Computed values

With r2SCAN+rVV10, we obtain for LaB₆(111) [Pm3̄m]/BaHfN₂(001) [P4/nmm] a shortest interatomic distance across the interface of 3.03 Å and an interfacial dipole of 1.86 eV.
Calculations on TiB₂(0001) [P6/mmm]/GaP(110) [F4̄3m] with r2SCAN+rVV10 yield a shortest interatomic distance across the interface of 2.41 Å and an interfacial dipole of 0.301 eV.
Calculations on Sn(110) [I4₁/amd]/La₂Hf₂O₇(110) [Fd3̄m], lattice match 2 with r2SCAN+rVV10 yield a shortest interatomic distance across the interface of 2.13 Å and an interfacial dipole of 1.59 eV.
Calculations on P-3m1 HfTe2(0001) on P-3m1 SrZn2P2(0001) with r2SCAN+rVV10 yield a shortest interatomic distance across the interface of 2.82 Å and an interfacial dipole of 0.0273 eV.